DFT results

| Compound | Space group | Case | Functional | Remark | Result |
|---|---|---|---|---|---|
| BaCdSbF | P4/nmm | p-type carriers | r2SCAN with spin–orbit coupling | The undoped crystal's own electrons and holes change the coefficient by 10 μV/K or more up to 10¹⁹ per cm³ at 600 K and up to 10¹⁹ at 900 K, and the second set's often at heavier doping and lower temperature too. Those values, of which some even have their sign reversed, hang on the gap, and on giving electrons and holes the same relaxation time. r2SCAN usually makes a gap too narrow. HSE06 gives these bands a gap of 0.65 eV | Seebeck coefficient α for a doping density of 1e+18/cm³ at 900 K -99 μV K⁻¹; Seebeck coefficient α for a doping density of 1e+19/cm³ at 900 K 129 μV K⁻¹; Seebeck coefficient α for a doping density of 1e+20/cm³ at 900 K 215 μV K⁻¹; Seebeck coefficient α for a doping density of 1e+21/cm³ at 900 K 94 μV K⁻¹ |
| tetragonal Y2Ge2O7 | - | p-type carriers | r2SCAN with spin–orbit coupling | The holes are so heavy that they may hop rather than move in bands, which the calculation assumes | Seebeck coefficient α for a doping density of 1e+18/cm³ at 900 K 889 μV K⁻¹; Seebeck coefficient α for a doping density of 1e+19/cm³ at 900 K 691 μV K⁻¹; Seebeck coefficient α for a doping density of 1e+20/cm³ at 900 K 493 μV K⁻¹; Seebeck coefficient α for a doping density of 1e+21/cm³ at 900 K 295 μV K⁻¹ |
| La2SiO4(CN2) | P-1 | holes | r2SCAN with spin–orbit coupling | - | Seebeck coefficient α for a doping density of 1e+18/cm³ at 900 K 746 μV K⁻¹; Seebeck coefficient α for a doping density of 1e+19/cm³ at 900 K 547 μV K⁻¹; Seebeck coefficient α for a doping density of 1e+20/cm³ at 900 K 350 μV K⁻¹; Seebeck coefficient α for a doping density of 1e+21/cm³ at 900 K 159 μV K⁻¹ |
| CaV2O2F8 | C2/m | p-type carriers | r2SCAN with spin–orbit coupling | - | Seebeck coefficient α for a doping density of 1e+18/cm³ at 900 K 864 μV K⁻¹; Seebeck coefficient α for a doping density of 1e+19/cm³ at 900 K 666 μV K⁻¹; Seebeck coefficient α for a doping density of 1e+20/cm³ at 900 K 468 μV K⁻¹; Seebeck coefficient α for a doping density of 1e+21/cm³ at 900 K 270 μV K⁻¹ |
| Sr2La2MgTi3O12 | P1 | p-type carriers | HSE06 with spin–orbit coupling | - | Seebeck coefficient α for a doping density of 1e+18/cm³ at 900 K 810 μV K⁻¹; Seebeck coefficient α for a doping density of 1e+19/cm³ at 900 K 612 μV K⁻¹; Seebeck coefficient α for a doping density of 1e+20/cm³ at 900 K 414 μV K⁻¹; Seebeck coefficient α for a doping density of 1e+21/cm³ at 900 K 224 μV K⁻¹ |
| Tb2SnS5 | Pbam | n-type carriers | r2SCAN with spin–orbit coupling | The undoped crystal's own electrons and holes change the coefficient by 10 μV/K or more up to 10¹⁸ per cm³ at 600 K and up to 10¹⁹ at 900 K, and the second set's often at heavier doping and lower temperature too. Those values hang on the gap, and on giving electrons and holes the same relaxation time. r2SCAN usually makes a gap too narrow. In the DFT code and without spin-orbit coupling, HSE06 gives these bands a gap of 0.93 eV | Seebeck coefficient α for a doping density of 1e+18/cm³ at 900 K -253 μV K⁻¹; Seebeck coefficient α for a doping density of 1e+19/cm³ at 900 K -270 μV K⁻¹; Seebeck coefficient α for a doping density of 1e+20/cm³ at 900 K -156 μV K⁻¹ |
| Ag2W2O7 | P-1 | n-type carriers | r2SCAN with spin–orbit coupling | - | Seebeck coefficient α for a doping density of 1e+18/cm³ at 900 K -732 μV K⁻¹; Seebeck coefficient α for a doping density of 1e+19/cm³ at 900 K -534 μV K⁻¹; Seebeck coefficient α for a doping density of 1e+20/cm³ at 900 K -336 μV K⁻¹; Seebeck coefficient α for a doping density of 1e+21/cm³ at 900 K -136 μV K⁻¹ |
| Bi2Se3 | C2/m | p-type carriers | HSE06 with spin–orbit coupling | - | Seebeck coefficient α for a doping density of 1e+18/cm³ at 900 K -97 μV K⁻¹; Seebeck coefficient α for a doping density of 1e+19/cm³ at 900 K 343 μV K⁻¹; Seebeck coefficient α for a doping density of 1e+20/cm³ at 900 K 292 μV K⁻¹; Seebeck coefficient α for a doping density of 1e+21/cm³ at 900 K 123 μV K⁻¹ |
| LaY7O12 | I212121 | p-type carriers | HSE06 with spin–orbit coupling | - | Seebeck coefficient α for a doping density of 1e+18/cm³ at 900 K 768 μV K⁻¹; Seebeck coefficient α for a doping density of 1e+19/cm³ at 900 K 570 μV K⁻¹; Seebeck coefficient α for a doping density of 1e+20/cm³ at 900 K 372 μV K⁻¹; Seebeck coefficient α for a doping density of 1e+21/cm³ at 900 K 178 μV K⁻¹ |
| AlSiSe3 | P-31m | electrons | r2SCAN with spin–orbit coupling | - | Seebeck coefficient α for a doping density of 1e+18/cm³ at 900 K -518 μV K⁻¹; Seebeck coefficient α for a doping density of 1e+19/cm³ at 900 K -333 μV K⁻¹; Seebeck coefficient α for a doping density of 1e+20/cm³ at 900 K -213 μV K⁻¹; Seebeck coefficient α for a doping density of 1e+21/cm³ at 900 K -134 μV K⁻¹ |
| rock-salt CsF | Fm-3m | holes | r2SCAN with spin–orbit coupling | - | Seebeck coefficient α for a doping density of 1e+18/cm³ at 900 K 913 μV K⁻¹; Seebeck coefficient α for a doping density of 1e+19/cm³ at 900 K 715 μV K⁻¹; Seebeck coefficient α for a doping density of 1e+20/cm³ at 900 K 517 μV K⁻¹; Seebeck coefficient α for a doping density of 1e+21/cm³ at 900 K 321 μV K⁻¹ |
| SrCa2BN3 | P4/mmm | p-type carriers | r2SCAN with spin–orbit coupling | The undoped crystal's own electrons and holes change the coefficient by 10 μV/K or more up to 10¹⁹ per cm³ at 600 K and up to 10¹⁹ at 900 K, and the second set's often at heavier doping and lower temperature too. Those values, of which some even have their sign reversed, hang on the gap, and on giving electrons and holes the same relaxation time. r2SCAN usually makes a gap too narrow. HSE06 gives these bands a gap of 0.87 eV | Seebeck coefficient α for a doping density of 1e+18/cm³ at 900 K -44 μV K⁻¹; Seebeck coefficient α for a doping density of 1e+19/cm³ at 900 K 216 μV K⁻¹; Seebeck coefficient α for a doping density of 1e+20/cm³ at 900 K 291 μV K⁻¹; Seebeck coefficient α for a doping density of 1e+21/cm³ at 900 K 112 μV K⁻¹ |
| Ga2AlN3 | Imm2 | p-type carriers | HSE06 with spin–orbit coupling | - | Seebeck coefficient α for a doping density of 1e+18/cm³ at 900 K 792 μV K⁻¹; Seebeck coefficient α for a doping density of 1e+19/cm³ at 900 K 593 μV K⁻¹; Seebeck coefficient α for a doping density of 1e+20/cm³ at 900 K 396 μV K⁻¹; Seebeck coefficient α for a doping density of 1e+21/cm³ at 900 K 207 μV K⁻¹ |
| MoSb2O6 | P-1 | n-type carriers | r2SCAN with spin–orbit coupling | - | Seebeck coefficient α for a doping density of 1e+18/cm³ at 900 K -666 μV K⁻¹; Seebeck coefficient α for a doping density of 1e+19/cm³ at 900 K -468 μV K⁻¹; Seebeck coefficient α for a doping density of 1e+20/cm³ at 900 K -270 μV K⁻¹; Seebeck coefficient α for a doping density of 1e+21/cm³ at 900 K -75 μV K⁻¹ |
| In2GaAlTe4 | C2 | p-type carriers | HSE06 with spin–orbit coupling | - | Seebeck coefficient α for a doping density of 1e+18/cm³ at 900 K -123 μV K⁻¹; Seebeck coefficient α for a doping density of 1e+19/cm³ at 900 K 342 μV K⁻¹; Seebeck coefficient α for a doping density of 1e+20/cm³ at 900 K 292 μV K⁻¹; Seebeck coefficient α for a doping density of 1e+21/cm³ at 900 K 121 μV K⁻¹ |
| ordered AgTe0.5S0.5 | Cmc21 | p-type carriers | r2SCAN with spin–orbit coupling | The undoped crystal's own electrons and holes change the coefficient by 10 μV/K or more up to 10²⁰ per cm³ at 300 K, up to 10²⁰ at 600 K and up to 10²¹ at 900 K, and the second set's often at heavier doping and lower temperature too. Those values, of which some even have their sign reversed, hang on the overlap, and on giving electrons and holes the same relaxation time. r2SCAN can close a real gap. HSE06 gives these bands no gap | Seebeck coefficient α for a doping density of 1e+18/cm³ at 900 K -37 μV K⁻¹; Seebeck coefficient α for a doping density of 1e+19/cm³ at 900 K -37 μV K⁻¹; Seebeck coefficient α for a doping density of 1e+20/cm³ at 900 K -33 μV K⁻¹; Seebeck coefficient α for a doping density of 1e+21/cm³ at 900 K 27 μV K⁻¹ |
| BaSrPdO3 | C2/m | holes | r2SCAN with spin–orbit coupling | The undoped crystal's own electrons and holes change the coefficient by 10 μV/K or more up to 10¹⁹ per cm³ at 600 K and up to 10²⁰ at 900 K, and the second set's often at heavier doping and lower temperature too. Those values, of which some even have their sign reversed, hang on the gap, and on giving electrons and holes the same relaxation time. r2SCAN usually makes a gap too narrow. HSE06 gives these bands a gap of 2.01 eV | Seebeck coefficient α for a doping density of 1e+18/cm³ at 900 K -264 μV K⁻¹; Seebeck coefficient α for a doping density of 1e+19/cm³ at 900 K -198 μV K⁻¹; Seebeck coefficient α for a doping density of 1e+20/cm³ at 900 K 282 μV K⁻¹; Seebeck coefficient α for a doping density of 1e+21/cm³ at 900 K 214 μV K⁻¹ |
| Mg2C | Fm-3m | holes | HSE06 with spin–orbit coupling | - | Seebeck coefficient α for a doping density of 1e+18/cm³ at 900 K 800 μV K⁻¹; Seebeck coefficient α for a doping density of 1e+19/cm³ at 900 K 609 μV K⁻¹; Seebeck coefficient α for a doping density of 1e+20/cm³ at 900 K 411 μV K⁻¹; Seebeck coefficient α for a doping density of 1e+21/cm³ at 900 K 218 μV K⁻¹ |
| Sr2SnSe3 | Immm | p-type carriers | HSE06 with spin–orbit coupling | - | Seebeck coefficient α for a doping density of 1e+18/cm³ at 900 K 702 μV K⁻¹; Seebeck coefficient α for a doping density of 1e+19/cm³ at 900 K 504 μV K⁻¹; Seebeck coefficient α for a doping density of 1e+20/cm³ at 900 K 305 μV K⁻¹; Seebeck coefficient α for a doping density of 1e+21/cm³ at 900 K 97 μV K⁻¹ |
| AgMgF3 | R-3c | p-type carriers | r2SCAN with spin–orbit coupling | The holes are so heavy that they may hop rather than move in bands, which the calculation assumes | Seebeck coefficient α for a doping density of 1e+18/cm³ at 900 K 952 μV K⁻¹; Seebeck coefficient α for a doping density of 1e+19/cm³ at 900 K 754 μV K⁻¹; Seebeck coefficient α for a doping density of 1e+20/cm³ at 900 K 556 μV K⁻¹; Seebeck coefficient α for a doping density of 1e+21/cm³ at 900 K 357 μV K⁻¹ |
| Ba2CuO2Br | R-3m | n-type carriers | HSE06 with spin–orbit coupling | - | Seebeck coefficient α for a doping density of 1e+18/cm³ at 900 K -734 μV K⁻¹; Seebeck coefficient α for a doping density of 1e+19/cm³ at 900 K -536 μV K⁻¹; Seebeck coefficient α for a doping density of 1e+20/cm³ at 900 K -339 μV K⁻¹; Seebeck coefficient α for a doping density of 1e+21/cm³ at 900 K -149 μV K⁻¹ |
| Cd5OS4 | I-4m2 | n-type carriers | HSE06 with spin–orbit coupling | - | Seebeck coefficient α for a doping density of 1e+18/cm³ at 900 K -414 μV K⁻¹; Seebeck coefficient α for a doping density of 1e+19/cm³ at 900 K -224 μV K⁻¹; Seebeck coefficient α for a doping density of 1e+20/cm³ at 900 K -78 μV K⁻¹ |
| Li2SiO3 | Cmc21 | electrons | r2SCAN with spin–orbit coupling | - | Seebeck coefficient α for a doping density of 1e+18/cm³ at 900 K -563 μV K⁻¹; Seebeck coefficient α for a doping density of 1e+19/cm³ at 900 K -366 μV K⁻¹; Seebeck coefficient α for a doping density of 1e+20/cm³ at 900 K -180 μV K⁻¹ |
| Cd2OTe | I-42d | p-type carriers | HSE06 with spin–orbit coupling | - | Seebeck coefficient α for a doping density of 1e+18/cm³ at 900 K -175 μV K⁻¹; Seebeck coefficient α for a doping density of 1e+19/cm³ at 900 K -16 μV K⁻¹; Seebeck coefficient α for a doping density of 1e+20/cm³ at 900 K 350 μV K⁻¹; Seebeck coefficient α for a doping density of 1e+21/cm³ at 900 K 175 μV K⁻¹ |